Simulation summary

LiLuPb [P6_3/mmc, #194] / r²SCAN / cell volume V: 134.9 Å³ / number of formula units Z: 2